WOI3 in P42/mnm, neutral Cu at an interstitial site, 40-atom cell
functional: HSE06
remark: doubtful: the run may have ended in a false, metastable or unconverged electronic or spin state
total spin moment per cell: 4.986 μ_B

Mo2W2S5Se3 in Cm, Mo-site vanadium (next to 3 S and 3 Se), 1 in 4
functional: HSE06+D3(BJ)
remark: doubtful
total spin moment per cell: 0.500 μ_B
maximum spin magnetic moment on a single atom: 0.772 μ_B

Bi2SSeI2, I-site Te (site 2 of 2) in a sheet, 1 in 12
functional: PBEsol
total spin moment per cell: 0.996 μ_B
maximum spin magnetic moment on a single atom: 0.231 μ_B

BiLaRb2S4 in P2/m, La-site Ti, 1 in 4
functional: r2SCAN+rVV10
total spin moment per cell: 1 μ_B
maximum spin magnetic moment on a single atom: 0.881 μ_B